Calculated properties

## wurtzite CdS in P63mc
PET-MAD-S 1.6 (machine-learned potential) results
unit cell volume (Z = 2): 101.4 Å³
volume per atom: 25.35 Å³